{"compound": "NiAs-type CuSn", "space_group": "P63/mmc, hexagonal", "method": "MS-B86bl", "volume of the unit cell [Å³]": 73.98, "number of formula units Z": 2}
{"compound": "Al3Fe", "space_group": "Pm-3m, cubic", "method": "MACE-MPA-0 (machine-learned potential)", "volume of the unit cell [Å³]": 55.90, "number of atoms in the cell": 4}
{"compound": "As4B3In", "space_group": "Cm, monoclinic", "method": "PBEsol", "volume of the unit cell (16 atoms) [Å³]": 350.9}
{"compound": "ordered Cs0.5K0.5GeI3", "space_group": "R3m, rhombohedral", "method": "PBEsol", "volume of the unit cell (hexagonal axes, 30 atoms) [Å³]": 1213, "volume per atom [Å³]": 40.42}
{"compound": "Cd2Hg3Se2Te3", "space_group": "Cm, monoclinic", "method": "r2SCAN", "volume of the unit cell [Å³]": 659.9, "number of formula units Z": 2}
{"compound": "CoFeNi", "space_group": "Pmm2, orthorhombic", "method": "SevenNet-l3i5 (machine-learned potential)", "volume of the unit cell [Å³]": 66.32, "number of atoms in the cell": 6}
{"compound": "Co3Ta2V", "space_group": "P63/mmc, hexagonal", "method": "r2SCAN", "volume of the unit cell (Z = 2) [Å³]": 155.4}
{"compound": "AgGaHg2Te4", "space_group": "I-42m, tetragonal", "method": "LDA", "volume of the unit cell [Å³]": 491.3, "number of formula units Z": 2, "volume per atom [Å³]": 30.70}